Compound & Space group & Theory & Result \\
\hline
PtRb2S5 & P21/m & r2SCAN+rVV10 & unit-cell volume (Z = 2) 394.9 Å³ \\
LuPt2Si2 & Fmmm & r²SCAN & volume of the unit cell 337.0 Å³; number of formula units Z 4; volume per atom 16.85 Å³ \\
LaO5Sc3 & Cmcm & r²SCAN & unit cell volume (36 atoms) 446.4 Å³ \\
antifluorite dilithium telluride & - & PBE & volume of the conventional unit cell 276.6 Å³; number of atoms in the cell 12; volume per atom 23.05 Å³ \\